{"formula": "CaScPd₂", "sg": "P4/mmm", "case": "(110) surface", "xc": "r²SCAN", "workfunction [eV]": 3.17}
{"formula": "YMg₂Zn₁₀", "sg": "Fmmm", "xc": "r²SCAN", "ρλ along the worst axis [×10⁻¹⁶ Ω m²]": 21.8}
{"formula": "trigonal CaI₂(0001) with a cubic Co(111) overlayer", "xc": "r2SCAN+rVV10", "minimum distance across the interface d_min [Å]": 2.99, "interface dipole potential [eV]": 1.57}
{"formula": "Li₂BeCl₄", "sg": "Pnma", "xc": "r²SCAN", "11 component of the elastic stiffness tensor in Voigt notation [GPa]": 42.5, "12 component of the elastic stiffness tensor in Voigt notation [GPa]": 16.9, "13 component of the elastic stiffness tensor in Voigt notation [GPa]": 13.3, "22 component of the elastic stiffness tensor in Voigt notation [GPa]": 41.5, "23 component of the elastic stiffness tensor in Voigt notation [GPa]": 13.7, "33 component of the elastic stiffness tensor in Voigt notation [GPa]": 69.9}